First-principles data

| crystal | symmetry | case | theory | remark | result |
|---|---|---|---|---|---|
| rhombohedral Tl3Np3TiS8 | #166 | - | r²SCAN+rVV10 | - | distance to the convex hull 58 meV per atom; cohesive energy E_c 4.89 eV per atom; N(E_F) 0.12 per eV per atom; unenhanced Sommerfeld coefficient γ 4.3 mJ/(mol K²); calculated density 6.68 g cm⁻³; ΔE_f with SOC -1.406 eV per atom |
| beta-Ti3Au | - | - | r2SCAN meta-GGA | - | lowest optical phonon frequency at Γ (imaginary shown as negative) 106.1 1/cm; mean linear thermal expansivity at room temperature 9.045 ×10⁻⁶ K⁻¹; average Grüneisen parameter at room temperature 1.685; C_p at room temperature 96.84 J/(mol K); S_298.15 124.64 J/(mol K) |
| trigonal dititanium nitride (Ti2N) | #164 | - | PBEsol+DMFT | - | electronic specific-heat coefficient γ 11.058 mJ/(mol K²) |
| monoclinic bismuth diselenide (BiSe2) | #12 | - | r²SCAN+rVV10 | - | Cv (T = 50 K) 38.1 J/(mol K); Cv (T = 100 K) 59.4 J/(mol K); Cv (T = 200 K) 70.2 J/(mol K); Cv (T = 298 K) 72.6 J/(mol K); Cv (T = 600 K) 74.4 J/(mol K); Cv (T = 1000 K) 74.7 J/(mol K) |
| monoclinic Zr4InAl | #12 | - | r2SCAN meta-GGA | - | distance to the convex hull 76 meV per atom; cohesive energy E_c 5.11 eV per atom; N(E_F) 0.57 per eV per atom; unenhanced Sommerfeld coefficient γ 8.04 mJ/(mol K²); calculated density 6.48 g cm⁻³ |
| tetragonal La3RhS2 | #139 | - | PBEsol+DMFT | - | electronic specific-heat coefficient γ 10.860 mJ/(mol K²) |
| orthorhombic Ti12Sb3Te | #47 | - | r2SCAN meta-GGA | - | distance to the convex hull 18 meV per atom; cohesive energy E_c 4.56 eV per atom; N(E_F) 0.74 per eV per atom; unenhanced Sommerfeld coefficient γ 28.0 mJ/(mol K²); calculated density 6.24 g cm⁻³; ΔE_f with SOC -0.423 eV per atom |
| LaCuO3 | R-3c | -3% uniaxial strain along [0001], other dimensions held | PBEsol+DMFT | - | electronic specific-heat coefficient γ 3.545 mJ/(mol K²) |
| glassy 58.7Ta2O5–41.3GeO2 (mol%) | - | - | r²SCAN+rVV10 | a learned potential made the glass | phonon entropy at room temperature 2.38 k_B per atom; zero-point vibrational energy (ZPVE) 73.9 meV per atom |
| amorphous Fe64Ni18B10P8 | - | - | r2SCAN meta-GGA | a learned potential made the glass | phonon entropy at room temperature 3.26 k_B per atom; zero-point vibrational energy (ZPVE) 43.5 meV per atom |
| glassy 83SiO2–17P2O5 (mol%) | - | - | r²SCAN+rVV10 | a learned potential made the glass | phonon entropy at room temperature 1.72 k_B per atom; zero-point vibrational energy (ZPVE) 106 meV per atom |
| orthorhombic ScTa2Ru | #71 | (010) surface, 4.5 Å thick film | PBEsol+DMFT | - | electronic specific-heat coefficient γ 12.816 mJ/(mol K²) |